compound	symmetry	theory	result
In2B2PSb3	P3m1	PBEsol	elastic stiffness coefficient c33 147.4 GPa; elastic stiffness coefficient c44 24.11 GPa; Poisson's ratio (Hill) 0.315; theoretical Vickers hardness (H_v, empirical model) 4.187 GPa; v_L (polycrystal) 4.214 km/s; aggregate shear-wave velocity V_S 2.189 km/s
AuTaZr2N	P4/mmm	PBEsol	elastic stiffness coefficient c33 447.6 GPa; elastic stiffness coefficient c44 60.44 GPa; Poisson's ratio (Hill) 0.318; v_L (polycrystal) 5.096 km/s; aggregate shear-wave velocity V_S 2.634 km/s; Debye characteristic temperature from elastic data 345.5 K
V2TiZrN4	R-3m	PBEsol	elastic stiffness coefficient c33 493.7 GPa; elastic stiffness coefficient c44 208.3 GPa; Poisson's ratio (Hill) 0.267
InTa4C2As	P-6m2	r2SCAN	elastic stiffness coefficient c33 319.6 GPa; elastic stiffness coefficient c44 144.0 GPa; Poisson's ratio (Hill) 0.265; v_L (polycrystal) 5.134 km/s; aggregate shear-wave velocity V_S 2.904 km/s; Debye characteristic temperature from elastic data 390.7 K